Computed values

Formula	Space group	Functional	Remark	Result
MgCo6Ge6	P6/mmm	PBE	-	total spin moment 0.00 μB per formula unit
CrCo2Se4	C2/m	optB88-vdW	another spin order may be lower	total magnetic moment 3.81 μB per formula unit
Sc6MoO12	R-3	r2SCAN	-	net magnetic moment per formula unit 0.00 μB
Ti3Nb2C4	C2/m	r2SCAN	-	net moment per formula unit 0.00 μB
Fe2Pd3Zn	P4/mmm	AM05	another spin order may be lower	magnetic moment 6.74 μB per formula unit
BaTeO3	P21/m	r2SCAN	-	magnetic moment 0.00 μB per formula unit
MnCoNi6	R-3m	PBEsol	another spin order may be lower	total magnetic moment 8.02 μB/formula unit
CuInF6	R-3	HSE06+D3	-	total spin moment 0.00 μB per formula unit
CaBe2Ge2-type TbIr2Si2	-	r2SCAN	other calculations of this phase find no net moment	net moment 6.17 μB/formula unit
CdMg2CuO4	Pm	r2SCAN	another spin order may be lower	net magnetic moment per formula unit 1.00 μB
CrZr2VN4	Imma	r2SCAN	-	net magnetic moment 2.06 μB per formula unit
Rb2AgVCl6	I4/m	HSE06	the magnetic order is undecided	net magnetic moment per formula unit 0.00 μB
Y7InN7	P4/mmm	r2SCAN	-	total magnetic moment 0.00 μB per formula unit
TeBr2 (tellurium dibromide)	P2_1/c	r2SCAN+rVV10	-	total magnetic moment 0.00 μB/formula unit
Zr6TiV3Ag2	I4mm	r2SCAN	doubtful; another spin order may be lower	total spin moment 4.59 μB per formula unit
Cu2PtNi	Cmmm	r2SCAN	another spin order may be lower	net magnetic moment 0.85 μB per formula unit
V2O5 (vanadium pentoxide)	Pnma	r2SCANh	-	total magnetic moment per formula unit 0.00 μB
KZr2O2N	P-6m2	r2SCAN	-	total spin moment per formula unit 0.00 μB
LiZr5Sn3	P63/mcm	PBE	-	net moment 0.00 μB per formula unit
Sr23ScSn4O32	Cmmm	r2SCANh	-	magnetic moment 0.00 μB/formula unit
Fe20Ge3B6	Fm-3m	r2SCAN	-	total spin moment 48.4 μB per formula unit
Ti5Al2C2N	R-3m	r2SCAN	-	net moment per formula unit 0.00 μB
Ba2MgSi2O7	P-421m	r2SCAN+rVV10	-	total spin moment 0.00 μB/formula unit
V3Nb3Ge2Si	P-62m	PBEsol	another spin order may be lower	total spin moment per formula unit 2.64 μB